Calculated properties

## LaZnGeO in P4/nmm
r2SCAN results
cell volume (Z = 2): 153.1 Å³

## LuTlTe2 in I4/mcm
PBE results
unit cell volume (16 atoms): 574.8 Å³
volume per atom: 35.92 Å³

## vacancy-ordered double perovskite Rb2SnBr6 in Fm-3m
rev-vdW-DF2 results
volume of the conventional unit cell (Z = 4): 1206 Å³
volume per atom: 33.49 Å³

## Rb₂TeCl₄Br₂ in I4/mmm
PBEsol results
unit cell volume (Z = 2): 560.8 Å³

## Hf₃Ti₃Mo₂Ga₄ in C2/m
SevenNet-0 (machine-learned potential) results
volume of the conventional unit cell: 415.0 Å³
number of atoms in the cell: 24

## WV3N4 in P3m1
HSE06 results
cell volume V: 85.24 Å³
number of formula units Z: 1

## CrCoB in Fmmm
r2SCAN results
conventional cell volume: 219.8 Å³
number of atoms in the cell: 24
volume per atom: 9.160 Å³

## InAlPSb in R3m
PET-OMat-S (machine-learned potential) results
cell volume V (hexagonal axes): 335.5 Å³
number of formula units Z: 3
volume per atom: 27.96 Å³